First-principles data

formula & space group & theory & result \\
\hline
Ni-Zn-Al compound Ni$_2$ZnAl$_2$ & P$\bar{3}$m1 & DFT (PBEsol) & cell volume V (5 atoms) 67.22 Å³ \\
Mn$_6$As$_2$Te$_3$ & Cmme & r2SCAN+rVV10 & cell volume V 1073 Å³; number of formula units Z 4 \\
NiBa$_2$TeO$_6$ & R$\bar{3}$m & r2SCAN meta-GGA & cell volume V (hexagonal axes, Z = 6) 837.0 Å³ \\
Ba$_5$As$_2$OTe & P4/mmm & LAK & cell volume V 337.3 Å³; number of atoms in the cell 9 \\
ZrAsP & C2/m & r2SCAN meta-GGA & cell volume V 229.7 Å³; number of formula units Z 4 \\
Ag$_4$Cl$_2$IBr & Ama2 & DFT (PBEsol) & cell volume V 903.2 Å³; number of formula units Z 4 \\
V$_2$GeSn & Pmm2 & HISS & cell volume V 150.1 Å³; number of formula units Z 2; volume per atom 18.76 Å³ \\
ZnMgSi$_2$O$_6$ & R3 & PET-OMAD-S (machine-learned potential) & cell volume V (hexagonal axes) 268.0 Å³; number of atoms in the cell 30 \\
PbCoSe$_2$O$_8$ & C2/m & r2SCAN+U & cell volume V 344.9 Å³; number of atoms in the cell 24 \\
indium zirconium telluride InZr$_2$Te$_4$ & C2/m & r2SCAN meta-GGA & cell volume V (14 atoms) 476.3 Å³ \\
Mg6TiO8 & Fm-3m & HSE06 hybrid DFT & cell volume V (Z = 4) 597.6 Å³; volume per atom 9.960 Å³ \\
hcp hafnium & - & DFT-LDA & cell volume V 41.74 Å³; number of atoms in the cell 2; volume per atom 20.87 Å³ \\
titanium tungsten carbide Ti$_5$WC$_3$ & P3m1 & r2SCAN meta-GGA & cell volume V (9 atoms) 116.7 Å³ \\
gold gallium antimonide AuGa$_4$Sb & R$\bar{3}$m & HSE06 hybrid DFT & cell volume V (hexagonal axes, Z = 3) 401.9 Å³ \\
zinc-blende CdS & F-43m & DFT (PBEsol) & cell volume V (Z = 4) 197.6 Å³ \\
KBaP & F-43m & DFT-LDA & cell volume V 410.5 Å³; number of atoms in the cell 12 \\
NbO2 & I41/amd & r2SCAN+rVV10 & cell volume V 140.8 Å³; number of formula units Z 4 \\
C$_{28}$H$_{26}$Mn$_2$N$_4$O$_{10}$ & P$\bar{1}$ & r2SCAN+rVV10 & cell volume V 655.2 Å³; number of formula units Z 1 \\
Hf-Mn-Fe compound Hf$_2$Mn$_3$Fe & R$\bar{3}$m & MACE-MPA-0 (machine-learned potential) & cell volume V (hexagonal axes, 18 atoms) 256.1 Å³; volume per atom 14.23 Å³ \\
PbLa2Cu2O6 & I4/mmm & DFT (PBE) & cell volume V 307.3 Å³; number of formula units Z 2 \\
Fe-Co-Ni compound Fe$_2$Co$_3$Ni$_3$ & P4mm & DFT (PBEsol) & cell volume V (Z = 1) 84.65 Å³ \\
SnCdCu$_2$Te$_2$S$_2$ & Fmm2 & vdW-DF2 & cell volume V 924.3 Å³; number of formula units Z 4; volume per atom 28.89 Å³ \\
Sn$_6$GeSi$_9$ & R3m & PET-MAD-S 1.6 (machine-learned potential) & cell volume V (hexagonal axes) 1226 Å³; number of formula units Z 3 \\
magnesium zinc phosphide Mg$_2$ZnP$_2$ & P2$_1$/m & LAK & cell volume V (10 atoms) 191.0 Å³; volume per atom 19.10 Å³ \\